With HSE12s, we obtain for trigonal Mg₂ZnAs₂ (P3m1) a theoretical bandgap of 1.1 eV.

With DFT (PBEsol), we obtain for Mn4Fe2Pb3Ge3 (Pmmm) (1 + 1 superlattice) a theoretical bandgap of 0.0 eV.